[DFT-r2SCAN] MgIn2As2 (space group P63/mmc): modulus of elasticity in shear = 29.3 GPa, Young's modulus (Y) = 74.8 GPa, ν = 0.27, density = 5.40 g/cm^3, bulk modulus of elasticity = 55.2 GPa, Ranganathan–Ostoja-Starzewski anisotropy index = 0.30
[DFT-r2SCAN] As₃Ca₂Zn₂ (space group C2/m): modulus of elasticity in shear = 37.9 GPa, Young's modulus (Y) = 93.9 GPa, ν = 0.24, density = 4.76 g/cm^3, bulk modulus of elasticity = 59.6 GPa, Ranganathan–Ostoja-Starzewski anisotropy index = 0.41
[DFT-r2SCAN] Ga₄In₃Zn₂ (space group P1̄): modulus of elasticity in shear = 11.0 GPa, Young's modulus (Y) = 30.3 GPa, ν = 0.38, density = 6.49 g/cm^3, bulk modulus of elasticity = 38.7 GPa, Ranganathan–Ostoja-Starzewski anisotropy index = 5.5
[DFT-r2SCAN] Mo₂Pt₅Rh₅ (space group C2/m): modulus of elasticity in shear = 137 GPa, Young's modulus (Y) = 353 GPa, ν = 0.29, density = 16 g/cm^3, bulk modulus of elasticity = 280 GPa, Ranganathan–Ostoja-Starzewski anisotropy index = 0.29